HfTiGeSi3 in C2 by MACE-MPA-0 (machine-learned potential) -> cell volume V (12 atoms) 186.4 Å³
rock-salt vanadium nitride in Fm-3m, no. 225 by SevenNet-0 (machine-learned potential) -> unit-cell volume (Z = 4) 70.25 Å³, volume per atom 8.781 Å³
alpha-scandium by optB88-vdW -> volume of the unit cell (2 atoms) 47.96 Å³
LiSr2NTe in P4/mmm, no. 123 by PBEsol+D3 -> conventional cell volume (Z = 1) 113.7 Å³, volume per atom 22.74 Å³
Fe-Pt-Pd-Co compound FePtPdCo in I-4m2, no. 119 by SevenNet-l3i5 (machine-learned potential) -> volume of the unit cell 110.2 Å³, number of formula units Z 2
Ni-Pt-Cu compound Ni6PtCu5 in Immm, no. 71 by DFT (r2SCAN) -> unit cell volume 271.2 Å³, number of formula units Z 2
Y-Zr-Sn compound YZrSn4 in F-43m, no. 216 by SOGGA11 -> cell volume V 652.6 Å³, number of formula units Z 4, volume per atom 27.19 Å³
chalcopyrite lithium indium telluride in I-42d, no. 122 by DFT (PBEsol) -> cell volume V (16 atoms) 526.6 Å³, volume per atom 32.91 Å³